Calculated properties

* WMgCa2O6 [P2_1/c, No. 14]: r2SCAN unit cell volume (20 atoms) 232.3 Å³
* Mg2Si5N8 [Cc, No. 9]: r2SCAN unit cell volume (Z = 4) 673.2 Å³, volume per atom 11.22 Å³
* K5H3F2 [C2/m, No. 12]: PBEsol unit cell volume (Z = 2) 407.2 Å³
* HfZrCl8 [P2]: PET-MAD-S 1.6+D3(BJ) (machine-learned potential) unit cell volume 272.8 Å³, number of formula units Z 1
* LaCu2 [P6/mmm]: PBEsol unit cell volume (3 atoms) 59.33 Å³
* Ba2RuCdO6 [C2/m]: SevenNet-l3i5 (machine-learned potential) unit cell volume (20 atoms) 297.6 Å³
* TaV3Rh4 [I4/mmm]: PBEsol unit cell volume 220.5 Å³, number of formula units Z 2
* YBr2Cl [P1, No. 1]: rVV10 unit cell volume 263.7 Å³, number of atoms in the cell 8, volume per atom 32.96 Å³
* NbAlO4 [P-4m2, No. 115]: revTPSS unit cell volume (Z = 1) 59.22 Å³
* Mg4Cd2STe5 [P3m1]: r2SCAN unit cell volume 306.4 Å³, number of atoms in the cell 12
* MoRhNi2 [P3m1]: SevenNet-0 (machine-learned potential) unit cell volume 52.73 Å³, number of atoms in the cell 4
* Pd2Sb [P-62m, No. 189]: r2SCAN unit cell volume (9 atoms) 156.2 Å³